Computed values

| Compound | Symmetry | Method | Result |
|---|---|---|---|
| NaSr₂(SO₄)(SeO₄)(OH) | P3₁21 | DFT (r2SCAN) | conventional cell volume 606.6 Å³; number of atoms in the cell 45 |
| AlHf₂O₃ | P-1 | DFT (r2SCAN) | conventional cell volume 950.4 Å³; number of atoms in the cell 72 |
| MoAs | P6₃/mmc | PET-OMat-S (machine-learned potential) | conventional cell volume (Z = 2) 65.12 Å³ |
| RaSrNi₂Si₂ | Pmc2₁ | DFT (r2SCAN) | conventional cell volume (Z = 2) 289.4 Å³; volume per atom 24.12 Å³ |
| CrFeCoSn | F-43m | PET-OMat-S (machine-learned potential) | conventional cell volume 213.3 Å³; number of formula units Z 4 |
| ZnSnO₂ | P4mm | rev-vdW-DF2 | conventional cell volume 69.04 Å³; number of atoms in the cell 4 |
| MgZr₁₅Si₁₆ | Cm | DFT (r2SCAN) | conventional cell volume 1131 Å³; number of formula units Z 2 |
| RbFeS₂ | C2/c | r2SCAN+rVV10 | conventional cell volume 416.8 Å³; number of formula units Z 4; volume per atom 26.05 Å³ |
| In2SnBr6 | R3 | r2SCAN+rVV10 | conventional cell volume (hexagonal axes) 875.3 Å³; number of atoms in the cell 27; volume per atom 32.42 Å³ |
| ThNBr | P4/nmm | PET-MAD-S 1.6 (machine-learned potential) | conventional cell volume (6 atoms) 130.9 Å³ |
| NbO | P4/nmm | DFT (r2SCAN) | conventional cell volume (4 atoms) 46.51 Å³; volume per atom 11.63 Å³ |
| CdZnIn4Sn2As8 | P-4 | rev-vdW-DF2 | conventional cell volume 449.6 Å³; number of atoms in the cell 16 |
| CdAlTlTe₄ | I-4 | SevenNet-l3i5 (machine-learned potential) | conventional cell volume (14 atoms) 500.0 Å³ |
| TaV₂Be₁₆C₁₀ | P4/mmm | DFT (r2SCAN) | conventional cell volume 214.3 Å³; number of atoms in the cell 29; volume per atom 7.390 Å³ |
| Cs3AuGe4 | Pmmn | DFT (r2SCAN) | conventional cell volume (Z = 2) 588.0 Å³ |
| Na₂TaNbO₆ | Amm2 | DFT-LDA | conventional cell volume (20 atoms) 318.8 Å³ |
| Ba₃Mg₄La | P4/mmm | DFT (PBEsol) | conventional cell volume 291.9 Å³; number of formula units Z 1 |
| TaNbN₂ | P3m1 | SevenNet-0 (machine-learned potential) | conventional cell volume 159.8 Å³; number of atoms in the cell 12; volume per atom 13.31 Å³ |
| RhClI₂ | C2/m | SCAN+rVV10 | conventional cell volume 472.4 Å³; number of atoms in the cell 16 |
| BAl₅N₆ | R3 | DFT (PBEsol) | conventional cell volume (hexagonal axes, 36 atoms) 348.0 Å³; volume per atom 9.668 Å³ |
| Mg3Cd2Zn3O8 | Cm | DFT (PBEsol) | conventional cell volume 412.5 Å³; number of formula units Z 2 |
| CoAg₃Sn₄ | P-3m1 | DFT (PBEsol) | conventional cell volume 165.3 Å³; number of atoms in the cell 8; volume per atom 20.66 Å³ |
| InGa₂Sb₃ | Cm | SevenNet-0 (machine-learned potential) | conventional cell volume (Z = 2) 385.9 Å³ |
| Cs₂Ca₂H₂Cl₃F | Fmmm | hybrid DFT (HSE06) | conventional cell volume (Z = 4) 1032 Å³ |